| Formula | Space group | Theory | λ at the reflectance dip [nm] | R_min at the reflectivity dip [%] |
|---|---|---|---|---|
| rhombohedral SrCo2Si | No. 166 | r²SCAN | 490 | 44 |
| rhombohedral BaCuAl2 | No. 166 | r²SCAN | 450 | 39 |
| tetragonal AuSi2As4 | No. 121 | r²SCAN | 440 | 36 |
| monoclinic ordered Sc3SiTe1.5Se0.5 | No. 12 | r²SCAN | 500 | 35 |
| tetragonal Co2RuIr | No. 119 | r²SCAN | 650 | 65 |
| BaAuGa2Ge | I4mm | r²SCAN | 470 | 52 |
| hexagonal Hf4ZnC3 | No. 194 | r²SCAN | 550 | 35 |
| YZnAl | P-6m2 | r²SCAN | 480 | 34 |
| hexagonal CaMgCu | No. 189 | r²SCAN | 400 | 54 |
| orthorhombic BaMgPd2 | No. 59 | r²SCAN | 450 | 39 |
| tetragonal Ta6Mo | No. 139 | r²SCAN | 580 | 45 |
| RhZn6 | Cmmm | r²SCAN | 580 | 48 |
| orthorhombic Y2ZnAl2 | No. 71 | r²SCAN | 420 | 43 |
| monoclinic Co2RhTe6 | No. 12 | r²SCAN | 440 | 50 |
| tetragonal Mg2AuBi | No. 123 | r²SCAN | 440 | 63 |
| rhombohedral CaNi2Sn | No. 166 | r²SCAN | 610 | 38 |